r²SCAN+rVV10 gives a HgTe(10-10) slab [P3_221, No. 154] (Te termination above Hg) a tensile surface stress averaged over directions of 0.2 N/m.
PET-MAD-S 1.6 (machine-learned potential) gives HfMoN2 [P-6m2, No. 187] ((10-10) biaxial strain, ε = -2.25%) a volume of 10.7 Å³ per atom.
HSE06 with spin–orbit coupling predicts that the MgS/Ge heterojunction, coherently strained to (110)-oriented GaAs has a hole barrier from the first layer into the second of -3.314 eV, a computed first layer's gap of 4.532 eV and a computed second layer's gap of 0.711 eV.
r²SCAN+rVV10 predicts that Ba4CuZn [P4/mmm, No. 123] has a site moments (Cu) of 0.06 μB and a site moments (Zn) of 0.08 μB.
DFT (r2SCAN) predicts that ZrPtIn5 [P4/mmm, No. 123] has a volume of 22.2 Å³ per atom.
rev-vdW-DF2 gives MgGe2I6 [C2/m, No. 12] a mean electron mass of 0.40 electron masses.
DFT (r2SCAN) gives a Ti3O2(10-11) slab [R-3c, No. 167] (Ti termination above O, Ti and O) a work function of 2.87 eV.
hybrid DFT (HSE06) predicts that BaCa5O6 [C2/m, No. 12] has a mean distance from the Ca site to its 6 nearest neighbours of 2.449 Å.